Formula, Space group, System, Theory, D(E) averaged from about 0.2 eV below to about 0.2 eV above E_F [states/eV per atom]
CdNbNi2, P4/mmm, on the lattice of CdNbPt2, r2SCAN+rVV10, 0.755